formula	symmetry	system	theory	height of the lowest empty d state above the conduction band bottom from one-shot GW on top of HSE06 [eV]
trigonal LiCrSe$_{2}$ (lithium chromium selenide)	P$\bar{3}$m1, #164	-	spin-polarised G0W0@HSE06	0.00
γ-LiFeO$_{2}$	I4$_{1}$/amd, #141	-	spin-polarised G0W0@HSE06	0.00
rhombohedral NiCoF$_{6}$ (nickel cobalt fluoride)	R$\bar{3}$, #148	start: HSE06	spin-polarised G0W0@HSE06	0.00
orthorhombic CrO (chromium oxide)	Cmcm, #63	start: HSE06	spin-polarised G0W0@HSE06	0.42
monoclinic AgNiF$_{3}$ (silver nickel fluoride)	C2/m, #12	start: HSE06	spin-polarised G0W0@HSE06	1.87
monoclinic Ni$_{5}$O$_{6}$ (nickel oxide)	C2/m, #12	-	spin-polarised G0W0@HSE06	0.00